Formula & Symmetry & Functional & Result \\
\hline
Ac₃S₄ & Cmmm & r2SCAN meta-GGA & net magnetic moment 0.0 μB/atom \\
BeGeAs₂ & I-42d & r2SCAN meta-GGA & highest polar longitudinal frequency 546 cm-1 \\
CaRuAsF & P4/nmm & r2SCAN meta-GGA & calculated band gap 0.0 eV \\
LaAsS₃ & P2₁/m & r2SCAN meta-GGA & energy above hull 7 meV/atom; cohesive energy 4.50 eV/atom; density 4.47 g/cm³ \\